Calculated properties

At the G0W0@r2SCAN level, BaSr3O4 (Pm-3m) shows an electrons' onset of fast impact ionisation by G0W0 of 10.0 eV, a calculated band gap by G0W0, as the ionisation rates use it of 4.65 eV, a holes' onset of fast impact ionisation by G0W0 of 10.0 eV and a lifetime of electrons 15 eV above the conduction bottom by G0W0 of 1.05 fs.
According to G0W0@r2SCAN, Cs2AgBiCl6 double perovskite (Fm-3m) has an electrons' onset of fast impact ionisation by G0W0 of 8.91 eV, a calculated band gap by G0W0, as the ionisation rates use it of 3.39 eV, a holes' onset of fast impact ionisation by G0W0 of 10.6 eV and a lifetime of electrons 15 eV above the conduction bottom by G0W0 of 1.46 fs. Measurements on it find a band gap of 2.77 eV (double perovskite).